[r2SCAN meta-GGA] MgInRhO4 (Imma): volume of the conventional unit cell (28 atoms) = 333.8 Å³, volume per atom = 11.92 Å³
[GFN1-xTB (tight binding)] Sn5GeSi10 (P2): unit-cell volume = 389.9 Å³, number of formula units Z = 1, volume per atom = 24.37 Å³
[EAM (force field)] Fe3PdNi12 (P4/mmm): cell volume = 181.2 Å³, number of formula units Z = 1, volume per atom = 11.32 Å³
[GFN1-xTB (tight binding)] hcp palladium (P6_3/mmc): unit cell volume = 31.75 Å³, number of atoms in the cell = 2
[MACE-MPA-0 (machine-learned potential)] KH2PO3S (Cm): volume of the conventional unit cell = 243.1 Å³, number of formula units Z = 2
[r2SCAN+SOC] NbMo3Al4 (I4mm): unit-cell volume (Z = 2) = 251.4 Å³
[DFT (PBEsol)] Ti3Ir2AlO (Fd-3m): conventional cell volume (Z = 16) = 1485 Å³
[r2SCAN meta-GGA] YScPd2Ga2 (P-3m1): volume of the unit cell (Z = 1) = 111.8 Å³
[HSE06+D3] face-centered cubic Rn (remark: doubtful: two programs disagree under rVV10): volume of the unit cell = 308.9 Å³, number of atoms in the cell = 4, volume per atom = 77.22 Å³
[DFT (PBEsol)] cubic CsPbCl3 (Pm-3m): cell volume = 176.9 Å³, number of formula units Z = 1
[vdW-DF3-opt1] Be2F3I (Cm): conventional cell volume = 224.4 Å³, number of atoms in the cell = 12
[MACE-MPA-0 (machine-learned potential)] Pt10SnGe (P-1): volume of the unit cell = 192.2 Å³, number of formula units Z = 1